DFT results

formula	symmetry	method	unit cell volume (8 atoms) [Å³]
K2LaClF4	P4/mmm	r²SCAN+rVV10	154.0